Task: estimate the PET-OMat-S (machine-learned potential) result for Mn<sub>2</sub>SeTe in R-3m.
Answer: cell volume V (hexagonal axes) 259.5 Å³ and number of formula units Z 3

Task: estimate the GGA-PBE result for anatase TiO2 in I41/amd.
Answer: volume of the conventional unit cell 140.1 Å³, number of atoms in the cell 12 and volume per atom 11.68 Å³

Q: What does r²SCAN give for K2AgSb in Cmcm?
A: The cell volume V is 547.4 Å³ and the number of formula units Z is 4.

Q: What does HSE give for Rb4TeSSe4 in #8?
A: The volume of the conventional unit cell is 718.1 Å³ and the number of formula units Z is 2.

Task: estimate the MACE-MPA-0 (machine-learned potential) result for ZrGe<sub>3</sub>O<sub>8</sub> in P2/m.
Answer: unit cell volume (Z = 1) 127.2 Å³

Q: What does r2SCAN+rVV10 give for BaBiO<sub>2</sub>Cl in Cmcm?
A: The cell volume V (Z = 4) is 431.0 Å³.

Q: What does HSE give for silver scandium oxide (AgScO<sub>2</sub>) in P6<sub>3</sub>/mmc?
A: The unit cell volume (8 atoms) is 110.8 Å³.

Task: estimate the r2SCAN+rVV10 result for indium tantalum sulfide (InTaS<sub>4</sub>) in P4<sub>1</sub>22.
Answer: unit cell volume (24 atoms) 570.7 Å³

Q: What does r²SCAN give for Sr<sub>2</sub>GeTcO<sub>6</sub> in P6<sub>3</sub>/mmc?
A: The volume of the conventional unit cell is 475.2 Å³ and the number of formula units Z is 4.

Task: estimate the HSE result for D019 Mg<sub>0.75</sub>Cd<sub>0.25</sub>.
Answer: conventional cell volume 175.1 Å³ and number of atoms in the cell 8

Task: estimate the GGA-PBE result for Eu2OSe in R-3m.
Answer: cell volume (hexagonal axes, 12 atoms) 259.4 Å³

Task: estimate the DFT-LDA result for L21 HfCu<sub>2</sub>Al.
Answer: unit cell volume 223.8 Å³ and number of atoms in the cell 16

Task: estimate the r²SCAN result for Ti<sub>4</sub>C<sub>2</sub>ON in R-3m.
Answer: volume of the unit cell (hexagonal axes, Z = 3) 237.4 Å³

Task: estimate the r2SCAN+U result for Li<sub>2</sub>Mn<sub>3</sub>O<sub>2</sub>F<sub>4</sub> in C2.
Answer: unit cell volume 257.6 Å³ and number of formula units Z 2

Task: estimate the SevenNet-0 (machine-learned potential) result for the Nb-Ir-Co compound NbIr<sub>2</sub>Co in Ama2.
Answer: unit cell volume (Z = 4) 229.4 Å³

Task: estimate the GGA-PBEsol result for KSbF6 in Fm-3m.
Answer: unit cell volume (32 atoms) 740.9 Å³

Task: estimate the DFT-LDA result for H5PCl2 in Imm2.
Answer: unit cell volume 264.6 Å³ and number of atoms in the cell 16

Task: estimate the r2SCAN+rVV10 result for scheelite-type BaWO<sub>4</sub> in I4<sub>1</sub>/a.
Answer: conventional cell volume 396.5 Å³, number of formula units Z 4 and volume per atom 16.52 Å³

Task: estimate the EAM (force field) result for ZrPd2Al in Immm (remark: doubtful).
Answer: conventional cell volume (Z = 2) 143.2 Å³ and volume per atom 17.90 Å³

Q: What does PBE+D3(BJ) give for titanium tin sulfide (TiSn<sub>2</sub>S<sub>6</sub>) in C2/m?
A: The unit cell volume is 382.7 Å³, the number of formula units Z is 2 and the volume per atom is 21.26 Å³.

Task: estimate the r²SCAN result for K<sub>2</sub>HgGeTe<sub>4</sub> in I-42m.
Answer: cell volume V (Z = 2) 543.8 Å³

Q: What does r²SCAN give for scandium bismuth oxide (Sc<sub>2</sub>BiO) in P4/nmm?
A: The cell volume V (8 atoms) is 149.9 Å³ and the volume per atom is 18.74 Å³.

Q: What does HISS give for InGa<sub>2</sub>AsSb<sub>2</sub> in P3m1?
A: The unit-cell volume is 170.0 Å³ and the number of formula units Z is 1.

Q: What does GGA-PBEsol give for ZrNbFe2P2 in Pmn21?
A: The volume of the unit cell is 155.5 Å³ and the number of formula units Z is 2.